Calculated properties

Crystal & Symmetry & Theory & Color coordinate L* & CIE a* & CIE 1976 b* coordinate & CIELAB chroma C* \\
\hline
La$_{4}$Pt$_{2}$Au & I4$_{1}$/amd & DFT (r2SCAN) & 81 & -2 & 17 & 18 \\
TaW$_{2}$ & Cmcm & DFT (r2SCAN) & 79 & 2 & 3 & 4 \\